Simulation summary

Crystal	Symmetry	Case	Theory	Remark	Result
BaIr₂BP	I4mm	-	r²SCAN	-	optical dielectric constant (real part, 633 nm) 3.3; imaginary part of the dielectric function at 633 nm 13
BaPt₂Zn₃	Cmcm	-	r²SCAN	-	plasma frequency 3.23 eV; square root of the mean-square Fermi velocity 4.32 ×10⁵ m/s; λ × ρ0 22.5 ×10⁻¹⁶ Ω m²; ωp,min 2.69 eV; max. plasma freq. 3.49 eV; best-axis ρλ 19.5 ×10⁻¹⁶ Ω m²
tetragonal copper aluminum disulfide (103)/cubic calcium oxide (100) heterostructure	-	-	r2SCAN+rVV10 with HSE06 band edges	-	valence-band offset (CuAlS₂ minus CaO) 0.0968 eV; conduction-band offset (CuAlS₂ minus CaO) -2.08 eV
MgCd₂S₃	Imm2	point defect In_{Cd}, in the growth that favours it most	r2SCAN with HSE06 band edges	further charges may be stable	formation energy with the Fermi level at midgap -0.49 eV
ilmenite-type NaNbO₃	-	-	r²SCAN	-	highest principal lattice thermal conductivity (LTC) at room temperature from an r2SCAN phonon BTE calculation 6.13 W m⁻¹ K⁻¹
Cs₄(HSeO₄)(HSO₄)₃	P1	-	r²SCAN	-	average Bader volume of Cs 36.2 Å^3; average Bader volume of H 1.4 Å^3; average Bader volume of Se 8.9 Å^3; average Bader volume of S 3.8 Å^3; average Bader volume of O 18.3 Å^3
C₇H₅ClN₄	P-1	-	r2SCAN+rVV10	-	density of states effective mass for electrons 8.6 m0; electron effective density of states (Nc) at room temperature 6.3e+20 cm⁻³; energy separation to the next conduction band 0.10 eV; hole mass 3.6 m0; mh* (DOS) 4.3 m0; effective density of states at the valence band edge at room temperature 2.2e+20 cm⁻³
Ba2MnPt4Sn3	P-4m2	-	r²SCAN	-	enthalpy of formation -0.8 eV per atom